First-principles data

According to PET-OMat-S (machine-learned potential), B4N3P (space group Amm2) has a formation energy of -0.6 eV/atom.